Simulation summary

According to r2SCAN, MoSCl (F-43m) has an average QTAIM atomic volume of Mo of 13.1 Å3, an average QTAIM atomic volume of S of 21.4 Å3 and an average QTAIM atomic volume of Cl of 23.6 Å3.
At the r2SCAN level, Ag5 Au6 Zn1 (C2/m, #12) shows an average QTAIM atomic volume of Ag of 16.3 Å3, an average QTAIM atomic volume of Au of 18.6 Å3 and an average QTAIM atomic volume of Zn of 12.7 Å3.
According to r2SCAN, In1 Mg6 Rh5 (Immm, #71) has an average QTAIM atomic volume of Mg of 5.3 Å3, an average QTAIM atomic volume of Rh of 26.2 Å3 and an average QTAIM atomic volume of In of 23.6 Å3.
At the r2SCAN+rVV10 level, Ac2 I3 N1 (C2/m, #12) shows an average QTAIM atomic volume of Ac of 25.9 Å3, an average QTAIM atomic volume of N of 21.1 Å3 and an average QTAIM atomic volume of I of 47.8 Å3.
At the r2SCAN+rVV10 level, As1 Cr1 Te4 (P2/m, #10) shows an average QTAIM atomic volume of Cr of 12.1 Å3, an average QTAIM atomic volume of As of 20.3 Å3 and an average QTAIM atomic volume of Te of 32.3 Å3.
At the r2SCAN level, K2Li4SbAs (Pmm2) shows an average QTAIM atomic volume of K of 25.5 Å3, an average QTAIM atomic volume of Li of 4.3 Å3, an average QTAIM atomic volume of Sb of 71.8 Å3 and an average QTAIM atomic volume of As of 63.5 Å3.
At the r2SCAN level, Mo1 Pt2 Ti1 (P4/mmm, #123) shows an average QTAIM atomic volume of Ti of 9.2 Å3, an average QTAIM atomic volume of Mo of 14.4 Å3 and an average QTAIM atomic volume of Pt of 18.5 Å3.
According to r2SCAN, Co2 Fe2 Ni3 (C2/m, #12) has an average QTAIM atomic volume of Fe of 10.5 Å3, an average QTAIM atomic volume of Co of 11.3 Å3 and an average QTAIM atomic volume of Ni of 11.3 Å3.
At the r2SCAN level, Mg1 Ru1 Zn4 (Immm, #71) shows an average QTAIM atomic volume of Mg of 5.5 Å3, an average QTAIM atomic volume of Ru of 20.1 Å3 and an average QTAIM atomic volume of Zn of 14.9 Å3.
At the r2SCAN level, Mo2Cu3Ga8 (I-43d) shows an average QTAIM atomic volume of Mo of 16.1 Å3, an average QTAIM atomic volume of Cu of 14.0 Å3 and an average QTAIM atomic volume of Ga of 17.1 Å3.
According to r2SCAN, B1 Ga1 Ni4 (Immm, #71) has an average QTAIM atomic volume of Ni of 10.8 Å3, an average QTAIM atomic volume of Ga of 11.7 Å3 and an average QTAIM atomic volume of B of 6.3 Å3.
According to r2SCAN, Hf1 Si1 Ti1 (P-62m, #189) has an average QTAIM atomic volume of Hf of 16.0 Å3, an average QTAIM atomic volume of Ti of 11.8 Å3 and an average QTAIM atomic volume of Si of 23.5 Å3.
At the r2SCAN level, Ga4 V5 (I4/mmm, #139) shows an average QTAIM atomic volume of V of 12.1 Å3 and an average QTAIM atomic volume of Ga of 16.4 Å3.
At the r2SCAN level, Au6 La1 Y5 (Cmmm, #65) shows an average QTAIM atomic volume of La of 21.9 Å3, an average QTAIM atomic volume of Y of 15.8 Å3 and an average QTAIM atomic volume of Au of 30.6 Å3.
According to r2SCAN, Al1 V1 Zr2 (P4/mmm, #123) has an average QTAIM atomic volume of Zr of 17.9 Å3, an average QTAIM atomic volume of V of 18.8 Å3 and an average QTAIM atomic volume of Al of 22.3 Å3.
According to r2SCAN+U, Ba1 F7 Fe2 (P21/c, #14) has an average QTAIM atomic volume of Ba of 23.5 Å3, an average QTAIM atomic volume of Fe of 8.4 Å3 and an average QTAIM atomic volume of F of 13.7 Å3.